| Formula | Symmetry | Theory | Result |
|---|---|---|---|
| Al3GaTi2Zr2 | P2/m, No. 10 | PBE | volume of the unit cell 142.1 Å³; number of formula units Z 1 |
| ordered Ag2Hg0.125Zn0.875SiSe4 | I-4, No. 82 | r2SCANh | unit cell volume 3113 Å³; number of atoms in the cell 128 |
| CoMo2Ru | P3m1, No. 156 | MACE-MPA-0 (machine-learned potential) | cell volume V 56.47 Å³; number of formula units Z 1; volume per atom 14.12 Å³ |
| CuGe2LaNi | P4/nmm, No. 129 | r²SCAN | volume of the conventional unit cell 175.2 Å³; number of atoms in the cell 10 |
| MnPd2Sn3 | P-4m2, No. 115 | r²SCAN | unit-cell volume (Z = 1) 127.7 Å³ |
| Pb7Pd7Sn | Pm, No. 6 | PET-MAD-S 1.6 (machine-learned potential) | volume of the unit cell 329.5 Å³; number of formula units Z 1 |
| AlIn2N3 | Cmc2_1, No. 36 | PBEsol | conventional cell volume (Z = 4) 325.4 Å³; volume per atom 13.56 Å³ |
| Mo2N3Ta | R32, No. 155 | TM | unit cell volume (hexagonal axes, 18 atoms) 186.1 Å³; volume per atom 10.34 Å³ |